LaRh₅P₃ (Cmcm, No. 63); r2SCAN; bare plasma frequency ωpl 2.29 eV; Fermi-surface rms average of vF 2.70 ×10⁵ m/s; interconnect figure of merit ρλ 26.9 ×10⁻¹⁶ Ω m²; minimum unscreened plasma frequency 1.29 eV; maximum plasma frequency 2.77 eV; ρ0λ along the best axis 18.8 ×10⁻¹⁶ Ω m²
SrPt₂Sb₂ (P4/nmm, No. 129); r2SCAN; bare plasma frequency ωpl 3.88 eV; Fermi-surface rms average of vF 5.27 ×10⁵ m/s; interconnect figure of merit ρλ 20.2 ×10⁻¹⁶ Ω m²; minimum unscreened plasma frequency 2.78 eV; maximum plasma frequency 4.32 eV; ρ0λ along the best axis 16.1 ×10⁻¹⁶ Ω m²
Nb₃Mo₂Ir (Cmmm, No. 65); r2SCAN; bare plasma frequency ωpl 4.85 eV; Fermi-surface rms average of vF 5.87 ×10⁵ m/s; interconnect figure of merit ρλ 13.0 ×10⁻¹⁶ Ω m²; minimum unscreened plasma frequency 4.51 eV; maximum plasma frequency 5.03 eV; ρ0λ along the best axis 11.8 ×10⁻¹⁶ Ω m²
Ca₃Ag₂Zn₉ (Immm, No. 71); r2SCAN; bare plasma frequency ωpl 4.55 eV; Fermi-surface rms average of vF 6.35 ×10⁵ m/s; interconnect figure of merit ρλ 16.4 ×10⁻¹⁶ Ω m²; minimum unscreened plasma frequency 4.14 eV; maximum plasma frequency 5.25 eV; ρ0λ along the best axis 12.6 ×10⁻¹⁶ Ω m²
Co₃NiB₄ (Pm, No. 6); r2SCAN; bare plasma frequency ωpl 3.33 eV; Fermi-surface rms average of vF 3.03 ×10⁵ m/s; interconnect figure of merit ρλ 14.9 ×10⁻¹⁶ Ω m²; minimum unscreened plasma frequency 2.81 eV; maximum plasma frequency 3.71 eV; ρ0λ along the best axis 12.1 ×10⁻¹⁶ Ω m²
CaLa₂Mg₉ (R3̄m, No. 166); r2SCAN; bare plasma frequency ωpl 3.01 eV; Fermi-surface rms average of vF 3.61 ×10⁵ m/s; interconnect figure of merit ρλ 21.1 ×10⁻¹⁶ Ω m²; minimum unscreened plasma frequency 2.96 eV; maximum plasma frequency 3.04 eV; ρ0λ along the best axis 20.6 ×10⁻¹⁶ Ω m²
GdPdZn (P6̄2m, No. 189); r2SCAN; bare plasma frequency ωpl 2.79 eV; Fermi-surface rms average of vF 3.03 ×10⁵ m/s; interconnect figure of merit ρλ 21.0 ×10⁻¹⁶ Ω m²; minimum unscreened plasma frequency 2.42 eV; maximum plasma frequency 3.40 eV; ρ0λ along the best axis 15.3 ×10⁻¹⁶ Ω m²
LaPdPt₂Al₂ (P3̄m1, No. 164); r2SCAN; bare plasma frequency ωpl 5.00 eV; Fermi-surface rms average of vF 6.20 ×10⁵ m/s; interconnect figure of merit ρλ 13.7 ×10⁻¹⁶ Ω m²; minimum unscreened plasma frequency 3.57 eV; maximum plasma frequency 5.58 eV; ρ0λ along the best axis 11.5 ×10⁻¹⁶ Ω m²